[r2SCAN] La2Ti2O7 [Cmc21]: longest La bond length in the first coordination shell = 3.082 angstrom